With r2SCAN+rVV10, we obtain for Cs₂SeCl₆ (cesium hexachloroselenate) (Fm3̄m) a conduction-band effective mass of 0.59 mₑ.

With r²SCAN, we obtain for Na₂Te (sodium telluride) (Fm3̄m) a conduction-band effective mass of 0.24 mₑ.

With GLLB-SC, we obtain for KO₃Br (R3m) (+2.4% biaxial strain in the (0001) plane) a conduction-band effective mass of 0.75 mₑ.

Calculations on Y₃GaO₆ (Cmc2₁) with r²SCAN yield a conduction-band effective mass of 0.50 mₑ.

Calculations on ordered Cd₀.₅Zn₀.₅Te (R3m) (-2.4% biaxial strain in the (0001) plane) with GGA-PBE yield a conduction-band effective mass of 0.06 mₑ.

With LDA, we obtain for ordered Cs₀.₂₅Na₀.₇₅I (Pm3̄m) a conduction-band effective mass of 0.29 mₑ.

Calculations on NbSe₂Br₂ (C2/m) with r²SCAN yield a conduction-band effective mass of 0.67 mₑ.

Calculations on Ta2O5 (Cmmm) (+2.4% biaxial strain in the (010) plane) with GGA-PBEsol (remark: doubtful) yield a conduction-band effective mass of 0.40 mₑ.

Calculations on zinc-blende CdTe (F-43m) (+1% biaxial strain in the (001) plane, other dimensions held) with GGA-PBEsol yield a conduction-band effective mass of 0.05 mₑ. In experiments on unstrained CdTe (zincblende, F-43m), the electron mass is 0.11 m_e (300 K).

Calculations on Sc2TaNbO8 (P2) with r²SCAN yield a conduction-band effective mass of 2.03 mₑ.

With optB88-vdW, we obtain for MgIn₂HfO₆ (P3̄m1) (+2.25% uniaxial strain along [11-20], other dimensions held) a conduction-band effective mass of 0.30 mₑ.

Calculations on HfSi3O8 (C2) with GGA-PBEsol yield a conduction-band effective mass of 0.61 mₑ.